Simulation summary

## GaSe [P-6m2], at 600 K
r2SCAN+rVV10 results
lattice thermal conductivity within one 100 nm grain (a): 6.9 W/(m K)
lattice thermal conductivity within one 100 nm grain (b): 6.9 W/(m K)
lattice thermal conductivity within one 100 nm grain (c): 0.49 W/(m K)

## PaSe4Y [C2/m], T = 600 K
r2SCAN+rVV10 results
lattice thermal conductivity within one 100 nm grain (a): 1.1 W/(m K)
lattice thermal conductivity within one 100 nm grain (b): 3.1 W/(m K)
lattice thermal conductivity within one 100 nm grain (c): 2.6 W/(m K)

## Mo2O23P4Si4 [P-1], T = 300 K
r2SCAN+U results
lattice thermal conductivity within one 100 nm grain (b): 1.3 W/(m K)

## Bi2CrFeO6 [R3], T = 300 K
r2SCAN+U results
lattice thermal conductivity within one 100 nm grain (a): 2.5 W/(m K)
lattice thermal conductivity within one 100 nm grain (b): 2.5 W/(m K)
lattice thermal conductivity within one 100 nm grain (c): 2.2 W/(m K)

## GeTe6Ti [C2/m], T = 300 K
r2SCAN+rVV10 results
lattice thermal conductivity within one 100 nm grain (a): 0.31 W/(m K)
lattice thermal conductivity within one 100 nm grain (b): 3.0 W/(m K)
lattice thermal conductivity within one 100 nm grain (c): 0.46 W/(m K)

## SbO2 [Pna21], at 300 K
r²SCAN results
lattice thermal conductivity within one 100 nm grain (a): 4.8 W/(m K)
lattice thermal conductivity within one 100 nm grain (b): 3.1 W/(m K)
lattice thermal conductivity within one 100 nm grain (c): 3.4 W/(m K)

## Ca2F6Pd [Cmce], T = 300 K
r²SCAN results
lattice thermal conductivity within one 100 nm grain (a): 2.4 W/(m K)
lattice thermal conductivity within one 100 nm grain (b): 3.4 W/(m K)
lattice thermal conductivity within one 100 nm grain (c): 3.3 W/(m K)

## Mg2O6SnTi [R3], T = 300 K
r²SCAN results
lattice thermal conductivity within one 100 nm grain (a): 5.7 W/(m K)
lattice thermal conductivity within one 100 nm grain (b): 5.7 W/(m K)
lattice thermal conductivity within one 100 nm grain (c): 5.9 W/(m K)

## K2S3 [Cmc21], T = 300 K
r2SCAN+rVV10 results
lattice thermal conductivity within one 100 nm grain (a): 1.1 W/(m K)
lattice thermal conductivity within one 100 nm grain (b): 1.1 W/(m K)
lattice thermal conductivity within one 100 nm grain (c): 0.87 W/(m K)

## HoPS [Pnma], T = 600 K
r²SCAN results
lattice thermal conductivity within one 100 nm grain (a): 2.9 W/(m K)
lattice thermal conductivity within one 100 nm grain (b): 3.5 W/(m K)
lattice thermal conductivity within one 100 nm grain (c): 1.2 W/(m K)

## CaNbO6Sb [P-31c], T = 600 K
r²SCAN results
lattice thermal conductivity within one 100 nm grain (a): 3.1 W/(m K)
lattice thermal conductivity within one 100 nm grain (b): 3.1 W/(m K)
lattice thermal conductivity within one 100 nm grain (c): 1.6 W/(m K)

## RbKCd2P2 [P-3m1], at 300 K
r2SCAN+rVV10 results
lattice thermal conductivity within one 100 nm grain (a): 2.1 W/(m K)
lattice thermal conductivity within one 100 nm grain (b): 2.1 W/(m K)
lattice thermal conductivity within one 100 nm grain (c): 0.76 W/(m K)

## Cu2FeInSe4 [I-42m], T = 300 K
r²SCAN results
lattice thermal conductivity within one 100 nm grain (a): 3.0 W/(m K)
lattice thermal conductivity within one 100 nm grain (b): 3.0 W/(m K)
lattice thermal conductivity within one 100 nm grain (c): 2.5 W/(m K)

## Ba2SSe [Pmmn], T = 300 K
r2SCAN+rVV10 results
lattice thermal conductivity within one 100 nm grain (a): 3.3 W/(m K)
lattice thermal conductivity within one 100 nm grain (b): 3.4 W/(m K)
lattice thermal conductivity within one 100 nm grain (c): 3.0 W/(m K)

## Mg3SSe2 [Immm], T = 300 K
r²SCAN results
lattice thermal conductivity within one 100 nm grain (a): 3.4 W/(m K)
lattice thermal conductivity within one 100 nm grain (b): 3.1 W/(m K)
lattice thermal conductivity within one 100 nm grain (c): 2.9 W/(m K)

## Ti3O3N2 [Cmc21], at 300 K
r²SCAN results
lattice thermal conductivity within one 100 nm grain (a): 6.0 W/(m K)
lattice thermal conductivity within one 100 nm grain (b): 4.4 W/(m K)
lattice thermal conductivity within one 100 nm grain (c): 5.1 W/(m K)

## O3Pb2 [P21/c], T = 300 K
r²SCAN results
lattice thermal conductivity within one 100 nm grain (a): 1.4 W/(m K)
lattice thermal conductivity within one 100 nm grain (b): 1.7 W/(m K)
lattice thermal conductivity within one 100 nm grain (c): 1.7 W/(m K)

## Pt2AlCrO8 [Immm], at 600 K
r²SCAN results
remark: metallic, and in good metals electrons carry most of the heat; the lattice part leaves out scattering by electrons, so may be too high
lattice thermal conductivity within one 100 nm grain (a): 20 W/(m K)
lattice thermal conductivity within one 100 nm grain (b): 10 W/(m K)
lattice thermal conductivity within one 100 nm grain (c): 7.5 W/(m K)

## Bi2S2Se [R-3m], T = 300 K
r2SCAN+rVV10 results
lattice thermal conductivity within one 100 nm grain (a): 2.3 W/(m K)
lattice thermal conductivity within one 100 nm grain (b): 2.3 W/(m K)
lattice thermal conductivity within one 100 nm grain (c): 0.49 W/(m K)

## F3NaO8Pr2S2 [C2/c], T = 300 K
r²SCAN results
lattice thermal conductivity within one 100 nm grain (a): 1.2 W/(m K)
lattice thermal conductivity within one 100 nm grain (b): 1.5 W/(m K)
lattice thermal conductivity within one 100 nm grain (c): 1.7 W/(m K)

## CaSc2Se4 [P2/m], at 300 K
r2SCAN+rVV10 results
lattice thermal conductivity within one 100 nm grain (a): 4.5 W/(m K)
lattice thermal conductivity within one 100 nm grain (b): 5.8 W/(m K)
lattice thermal conductivity within one 100 nm grain (c): 2.8 W/(m K)

## F9Ir2Pd [P321], T = 300 K
r²SCAN results
lattice thermal conductivity within one 100 nm grain (a): 2.3 W/(m K)
lattice thermal conductivity within one 100 nm grain (b): 2.3 W/(m K)
lattice thermal conductivity within one 100 nm grain (c): 3.9 W/(m K)

## MnGeO4 [Cmmm], at 300 K
r2SCAN+U results
lattice thermal conductivity within one 100 nm grain (a): 22 W/(m K)
lattice thermal conductivity within one 100 nm grain (b): 18 W/(m K)
lattice thermal conductivity within one 100 nm grain (c): 36 W/(m K)

## CrF6In [R-3], T = 300 K
r2SCAN+U results
lattice thermal conductivity within one 100 nm grain (a): 4.0 W/(m K)
lattice thermal conductivity within one 100 nm grain (b): 4.0 W/(m K)
lattice thermal conductivity within one 100 nm grain (c): 5.6 W/(m K)

## Ga2TeSeS [Cc], at 600 K
r2SCAN+rVV10 results
lattice thermal conductivity within one 100 nm grain (a): 1.4 W/(m K)
lattice thermal conductivity within one 100 nm grain (b): 1.2 W/(m K)
lattice thermal conductivity within one 100 nm grain (c): 1.9 W/(m K)

## Cu2GeS2Se2Zn [Pmn21], T = 300 K
r²SCAN results
lattice thermal conductivity within one 100 nm grain (a): 2.7 W/(m K)
lattice thermal conductivity within one 100 nm grain (b): 2.1 W/(m K)
lattice thermal conductivity within one 100 nm grain (c): 2.7 W/(m K)

## Hf2Ru3Sb2 [R3m], at 600 K
r²SCAN results
lattice thermal conductivity within one 100 nm grain (a): 4.0 W/(m K)
lattice thermal conductivity within one 100 nm grain (b): 4.0 W/(m K)
lattice thermal conductivity within one 100 nm grain (c): 3.4 W/(m K)

## Cl3La3O6U [P63/m], T = 300 K
r²SCAN results
lattice thermal conductivity within one 100 nm grain (a): 0.89 W/(m K)
lattice thermal conductivity within one 100 nm grain (b): 0.89 W/(m K)
lattice thermal conductivity within one 100 nm grain (c): 2.3 W/(m K)

## NbO2 [C2], T = 600 K
r²SCAN results
remark: metallic, and in good metals electrons carry most of the heat; the lattice part leaves out scattering by electrons, so may be too high
lattice thermal conductivity within one 100 nm grain (a): 2.4 W/(m K)
lattice thermal conductivity within one 100 nm grain (b): 2.7 W/(m K)
lattice thermal conductivity within one 100 nm grain (c): 2.0 W/(m K)

## Mg2Si2As3P [C2], at 600 K
r²SCAN results
lattice thermal conductivity within one 100 nm grain (a): 3.9 W/(m K)
lattice thermal conductivity within one 100 nm grain (b): 4.1 W/(m K)
lattice thermal conductivity within one 100 nm grain (c): 3.9 W/(m K)

## Al4InS7 [Pmn21], T = 600 K
r²SCAN results
lattice thermal conductivity within one 100 nm grain (a): 0.89 W/(m K)
lattice thermal conductivity within one 100 nm grain (b): 1.2 W/(m K)
lattice thermal conductivity within one 100 nm grain (c): 1.5 W/(m K)

## KAlTe2 [I4/mcm], at 300 K
r2SCAN+rVV10 results
lattice thermal conductivity within one 100 nm grain (a): 0.91 W/(m K)
lattice thermal conductivity within one 100 nm grain (b): 0.91 W/(m K)
lattice thermal conductivity within one 100 nm grain (c): 3.7 W/(m K)